Calculated properties

At the LDA (VWN) level, Al2As2BP [P3m1] shows an electron effective mass of 0.16 electron masses.
At the r2SCAN+rVV10 level, K2P3 (potassium phosphide) [Fmmm] shows an energy above hull of 0.0 meV/atom, a cohesive energy of 3.06 eV/atom and a density of 2.03 g/cm³.
At the DFT (r2SCAN) level, Sc2Mn2PbSi (scandium manganese lead silicide) [Imma] shows a density of 6.145 g/cm³, a mean distance to the nearest neighbour of 2.768 Å, a lattice constant a of 5.710 Å, a lattice constant b of 5.749 Å, a lattice constant c of 14.33 Å and a mean distance from Pb to its 9 nearest neighbours of 2.874 Å.
According to HSE06 + SOC, electrons in MgTeO3 [Pnma] has a Seebeck coefficient at 300 K (doping 1e+18 per cm³) of -662 μV/K, a Seebeck coefficient at 300 K (doping 1e+19 per cm³) of -464 μV/K, a Seebeck coefficient at 300 K (doping 1e+20 per cm³) of -270 μV/K and a Seebeck coefficient at 300 K (doping 1e+21 per cm³) of -96 μV/K.
According to DFT (r2SCAN), the Sc-Pt-Ga-Al compound ScPtGaAl [C2/m] has a states at Fermi level with spin-orbit coupling of 0.38 per eV per atom.
According to DFT (r2SCAN), GeNTh [P21/m] has a resistivity times mean free path along worst axis of 57.4 ×10⁻¹⁶ Ω m².
According to HSE06 + SOC, the InSb0.1875As0.8125/GaSb0.6875As0.3125 heterojunction (substrate: GaSb(001)) has an electron barrier from the first layer into the second of 0.489 eV, a hole barrier from the first layer into the second of -0.300 eV, a theoretical first layer's gap of 0.111 eV and a theoretical second layer's gap of 0.300 eV.
At the r2SCAN + SOC level, O8SeTe3 [P-1] shows a valence spin splitting of 0.00 meV, a valence spin splitting coefficient α of 0.00 eV Å, a conduction spin splitting of 0.00 meV and a conduction spin splitting coefficient α of 0.00 eV Å.
According to DFT (r2SCAN), the Ni-Cu-Sn compound Ni4Cu3Sn [Pmma] has a colour CIELAB (L*) of 80, a colour CIELAB (a*) of 1, a colour CIELAB (b*) of 6 and a colour CIELAB (C*) of 7.
At the r2SCAN+rVV10 shifted to the HSE06 gap level, Ca2YbSb2 (calcium ytterbium antimonide) [P-3m1] shows a refractive index at 589 nm (across c) of 3.01 and a refractive index at 589 nm (along c) of 2.82.
According to hybrid DFT (HSE06), the Ti-Ir-Zn compound TiIr2Zn [P4/mmm] (remark: doubtful: it includes the strain energy of another functional's geometry) has a formation energy of -0.81 eV per atom.
At the hybrid DFT (HSE06) level, FeO8P2Tl [C2/m] shows a theoretical least direct gap of 3.44 eV and a theoretical band gap with spin-orbit coupling of 3.32 eV.
At the DFT (r2SCAN) level, Ba2SrBiO6 (barium strontium bismuth oxide) [R-3] shows a volume of 17.3 Å³ per atom.
At the DFT (r2SCAN) level, Ti12SnSb3 [Pmmm] shows a theoretical band gap with spin-orbit coupling of 0.00 eV.
At the DFT (r2SCAN) level, FeCo14Ge [P4/mmm] shows a formation energy of 0.02 eV per atom.
According to rVV10, C3H6N8 [P-1] (+2% biaxial strain in the (001) plane, other dimensions held) has an energy relative to the unstrained cell of 1.135 meV/atom and a mean in-plane stress, positive in tension of 1.010 GPa.
According to hybrid DFT (HSE06), substitutional Te on the Sb site (next to 3 Ba and 6 K) in KBaSb (potassium barium antimonide) [P31m] (1 in 18) has a theoretical widest gap near the Fermi level of 1.114 eV and a theoretical gap between filled and empty levels of 0.000 eV.
According to DFT (r2SCAN), Li3CrU2S6 [P-1] has a hole mass (at 5° from [011]) of 0.96 m_e, a hole mass (at 15° from [01−1]) of 2.2 m_e and a hole mass (at 16° from the normal to the bc plane) of 9.2 m_e.
According to r2SCAN+rVV10, Ba2PtAs2 (barium platinum arsenide) [C2/m] has an electrons per atom (filled shells, As 4p) of 4.3 and a band centre from the Fermi level (filled shells, As 4p) of -2.28 eV.
According to r2SCAN+rVV10, trigonal GeO2(10-10) with a tetragonal Ba2PbO4(110) overlayer has a shortest distance across of 1.74 Å and an interface dipole of -1.71 eV.
At the DFT (r2SCAN) level, CaAl2 on ZnO(0001) shows an interface energy of -6.43 J/m².
At the rev-vdW-DF2 level, MgSnSeTe [P63mc] shows a formation energy of -0.65 eV per atom.
According to DFT (r2SCAN), Mn3Fe5 [Pmm2] has a density of 7.27 g/cm³, an energy above competing phases of 143 meV/atom, a cohesive energy of 3.98 eV/atom and a states at Fermi level of 0.65 per eV per atom.
At the r2SCAN+rVV10 with HSE06 band edges level, H in an interstitial position in Au3NbTe4 (gold niobium telluride) [P-43m] (in the growth that favours it most) shows a formation energy with Fermi level in mid gap of 1.34 eV.
At the DFT (r2SCAN) level, a neutral vacancy on the O sublattice in MgO8S2Sr [R-3] (site 6c at 0 0 0.32, O-rich) shows a unrelaxed formation energy of 3.61 eV and a change of net moment of 0.0 μB.
According to mBEEF, a (0001) slab of Sc-Ir-Ni compound Sc4IrNi2 [R-3m] (21.5 Å film) has a work function of 2.72 eV.
According to r2SCAN with HSE06 band edges, a Bi self-interstitial in monoclinic bismuth oxide has a unpaired electrons (charge +3) of 0.00, a unpaired electrons (charge +2) of 1, a unpaired electrons (charge +1) of 0.00 and a unpaired electrons (charge -1) of 0.00.
According to r2SCAN+U, B12Na2Ni2O21 [C2/c] has an elastic constant (C11) of 88.3 GPa, an elastic constant (C12) of 50.9 GPa, an elastic constant (C13) of 29.1 GPa, an elastic constant (C22) of 96.4 GPa, an elastic constant (C23) of 18.1 GPa and an elastic constant (C33) of 198 GPa.
According to DFT (r2SCAN), N12P6TeZn4 [I-43m] (at 300 K) has an isotopically pure lattice thermal conductivity of 20 W/(m K), an isochoric heat capacity of 2.02 MJ/(m³ K), a heat capacity weighted anharmonic linewidth percent of frequency of 0.67 and a cubic forces at classical thermal displacements percent of harmonic of 12.
According to MACE-MPA-0 (machine-learned potential), Mo2O7Y2 pyrochlore (-1% biaxial strain in the (001) plane) has an energy relative to the unstrained cell of 2.391 meV/atom and a mean in-plane stress, positive in tension of -3.062 GPa.
According to r2SCAN+rVV10 with HSE06 band edges, hexagonal AlN(10-10) with a tetragonal Ca4As2O(001) overlayer has a valence offset (film less substrate) of 2.09 eV and a conduction offset (film less substrate) of -1.69 eV.
At the rVV10 level, Cl2HfI2 [P2/c] shows a highest zone-centre vibration of the computed cell of 288.5 cm⁻¹.